formula  symmetry  system  method  result
LaMgB₃O₇  Cmme  mobile holes (h⁺)  r2SCAN + spin-orbit coupling  Seebeck coefficient S at T = 600 K and doping concentration 1e+18 cm⁻³ 846 uV/K; Seebeck coefficient S at T = 600 K and doping concentration 1e+19 cm⁻³ 648 uV/K; Seebeck coefficient S at T = 600 K and doping concentration 1e+20 cm⁻³ 450 uV/K; Seebeck coefficient S at T = 600 K and doping concentration 1e+21 cm⁻³ 256 uV/K
Y₃NiAl₅  P6̄2m  -  r2SCAN  Vzz at the Y nucleus -4.69 ×10²¹ V/m²; Y-site field-gradient asymmetry parameter 0.28; Vzz at the Ni nucleus 2.06 ×10²¹ V/m²; Ni-site field-gradient asymmetry parameter 0.00; magnitude of the Ni quadrupole coupling constant 8.08 MHz; highest zero-field quadrupole resonance frequency of the Ni nuclei 4.04 MHz
PtCoO₂(011̄2) grown on Cu₂CdSnTe₄(101)  -  -  r2SCAN+rVV10  closest atomic contact across the interface 2.19 angstrom; interfacial dipole 0.211 eV
zircon-type NbBO₄  -  temperature: 300  Boltzmann equation in r2SCAN  r2SCAN BTE lattice thermal conductivity at 300 K, averaged over x, y and z 38.47 W m-1 K-1; lattice thermal conductivity along the least conductive direction at 300 K (r2SCAN) 34.6 W m-1 K-1; ratio of κL in the most conductive direction to that in the least conductive at 300 K (Boltzmann transport, r²SCAN) 1.34; mean relative phonon linewidth at 300 K (BTE, r2SCAN) 0.65 %; relative coherence contribution to the lattice thermal conductivity at 300 K (BTE, r2SCAN) 1.22 %